Computed values

| compound | symmetry | functional | remark | result |
|---|---|---|---|---|
| antiperovskite CdCNi₃ | - | r2SCAN | - | volume of the unit cell 56.22 Å³; number of formula units Z 1 |
| Ta₂Mn₂Ir₃Rh | Fmmm | PBEsol | doubtful: it relaxed to a cell whose proportions differ from the given one's by over 8% | volume of the unit cell 450.0 Å³; number of formula units Z 4; volume per atom 14.06 Å³ |
| K₁₀N₃Br | P-6m2 | PW91 | - | volume of the unit cell 506.5 Å³; number of formula units Z 1 |
| IrCo₄Si₁₀ | I4/mmm | PBE | - | volume of the unit cell (Z = 2) 400.1 Å³ |
| NaGdO2 | R-3m | r2SCAN | - | volume of the unit cell (hexagonal axes) 171.2 Å³; number of formula units Z 3 |
| tetragonal spinel CuCr₂O₄ | - | r2SCAN+U | - | volume of the unit cell (Z = 4) 284.5 Å³; volume per atom 10.16 Å³ |
| Ag₄SeO₄ | I-4 | HSEsol | - | volume of the unit cell 285.1 Å³; number of atoms in the cell 18 |
| Cd5HgZn2S8 | P3m1 | PBEsol | - | volume of the unit cell 374.1 Å³; number of atoms in the cell 16 |
| PdPtAu₂Cu₂In₂ | C222 | PBEsol | - | volume of the unit cell (16 atoms) 251.3 Å³; volume per atom 15.71 Å³ |
| In₂O₃ | R-3 | r2SCAN | - | volume of the unit cell (hexagonal axes) 403.7 Å³; number of formula units Z 6 |
| CaLaY₂Te₄ | P4/mmm | PBEsol | - | volume of the unit cell 239.4 Å³; number of formula units Z 1 |
| Li₂NbF₆ | P312 | PBEsol | - | volume of the unit cell (Z = 1) 101.4 Å³ |